Computed values

[HSE06] ScI3 (R-3), Hf on Sc's site (remark: further charges may be stable): transition level above valence band (+1/0) = 2.25 eV, transition level below conduction band (+1/0) = 0.79 eV
[r2SCAN] AuSnNb2S4 (P-3m1): interband ε2 (3 eV) = 11, interband ε2 (5 eV) = 12
[r2SCAN with HSE06 band edges] gurimite (Ba₃V₂O₈), Mo substitutional on vanadium: transition level above valence band (+1/0) = 4.44 eV, transition level below conduction band (+1/0) = 0.94 eV
[HSE06] triclinic C₁₅H₁₂N₄S (P-1): calculated band gap = 3.3 eV
[r2SCAN] trigonal BaBiTeO₆ (P312): quadrupole coupling size (O) = 6.50 MHz, highest NQR line (O) = 1.81 MHz
[EV93] orthorhombic Hg₂SnSiAs₄ (Aem2): calculated band gap = 0.0 eV
[r2SCAN] shandite Rh₃Tl₂S₂: states at the Fermi level per eV per atom of its element (Rh 4d) = 0.79, states at the Fermi level per eV per atom of its element (Tl 6s) = 0.14, states at the Fermi level per eV per atom of its element (Tl 6p) = 0.34, states at the Fermi level per eV per atom of its element (S 3p) = 0.28
[PBEsol] Ir2AsO6 (C2/m): volume = 11 Å³/atom